Computed values

According to Stillinger-Weber (force field), Zn4CdSe3Te2 [Cm, No. 8] has a lowest optical-branch frequency at the BZ center (negative for an imaginary mode) of 65.31 1/cm.
According to GGA-PBEsol, In2AgNi2 [P3m1, No. 156] has a lowest optical-branch frequency at the BZ center (negative for an imaginary mode) of 90.47 1/cm.
According to DFT-LDA, TlCs4Cl5 [I4, No. 79] has a lowest optical-branch frequency at the BZ center (negative for an imaginary mode) of 33.58 1/cm.
According to GGA-PBEsol, InIrO4 [I4_1md, No. 109] has a lowest optical-branch frequency at the BZ center (negative for an imaginary mode) of 100.8 1/cm.